CoMg (space group Fd-3m, No. 227) by DFT (r2SCAN) => ρ_calc 4.54 g/cm3, ΔE vs. competing phases 41 meV/atom, atomization energy per atom 3.18 eV atom⁻¹, electronic DOS g(E_F) 0.75 per eV per atom
amorphous Si70Ti21Al9 oxide by r2SCAN+rVV10 (remark: a learned potential made the glass) => density d 2.47 g/cm3
CaFe2O4-type La2BaO4 by DFT (r2SCAN) => ρ_calc 6.34 g/cm3, ΔE vs. competing phases -13 meV/atom, atomization energy per atom 6.47 eV atom⁻¹
Ti9O2N4 (space group C2/m, No. 12) by DFT (r2SCAN) => ρ_calc 5.09 g/cm3, ΔE vs. competing phases 37 meV/atom, atomization energy per atom 6.32 eV atom⁻¹, electronic DOS g(E_F) 0.48 per eV per atom
Cu15Gd16BO48 (space group C2/m, No. 12) by DFT (r2SCAN) => ρ_calc 8.11 g/cm3, ΔE vs. competing phases 100 meV/atom, atomization energy per atom 5.53 eV atom⁻¹, electronic DOS g(E_F) 0.06 per eV per atom
Cu2CdSiTe3S (space group Cm) by DFT (r2SCAN) => ρ_calc 5.55 g/cm3, ΔE vs. competing phases 49 meV/atom, atomization energy per atom 3.22 eV atom⁻¹
Ca4ZnO5 (space group I4) by DFT (r2SCAN) => ρ_calc 3.91 g/cm3, ΔE vs. competing phases 60 meV/atom, atomization energy per atom 5.24 eV atom⁻¹
Hg3CuSe4 (space group I-42m, No. 121) by DFT (r2SCAN) => ρ_calc 7.60 g/cm3, ΔE vs. competing phases 27 meV/atom, electronic DOS g(E_F) 0.43 per eV per atom
Cd2Cs2F4BrCl (space group I4mm, No. 107) by DFT (r2SCAN) => ρ_calc 4.367 g/cm3, mean nearest-neighbour distance 2.441 angstrom, a 5.997 angstrom, lattice parameter c 14.42 angstrom, avg. NN distance at the Cs site (4 neighbors) 2.970 angstrom
La2MgVO6 (space group R-3) by r2SCAN+U => ρ_calc 6.26 g/cm3
In23C40F37 (space group P-1) by r2SCAN+rVV10 => ρ_calc 4.42 g/cm3, ΔE vs. competing phases 19 meV/atom, atomization energy per atom 5.40 eV atom⁻¹, electronic DOS g(E_F) 0.00 per eV per atom
amorphous Fe–P (76 at.% Fe and 24 at.% P) by DFT (r2SCAN) (remark: a learned potential made the glass) => volumetric mass density 7.036 g/cm3, mean coordination number 12.075, average bond distance 2.558 angstrom, formation energy -0.143 eV atom⁻¹